crystal	symmetry	functional	volume [A^3/atom]
rhombohedral CdSiF6	R-3	SG4	13.1
monoclinic Pd3TaTeSe7	Pm	HSE06+D3(BJ)	20.3
monoclinic LiAgF4	P21/c	r²SCAN+rVV10	12.1
monoclinic ordered BaTa2Se1.5S2.5	Pm	r²SCAN+rVV10	23.2
orthorhombic CaMg2Pt	Cmcm	r²SCAN+rVV10	22.4
tetragonal AgCd2GaSe4	I-42m	PET-OMAD-S (machine-learned potential)	26.2
monoclinic Cs2Li2BaI6	C2/m	r²SCAN+rVV10	47.9
rhombohedral Li4NiGa2	R-3m	DFT-r2SCAN	13.8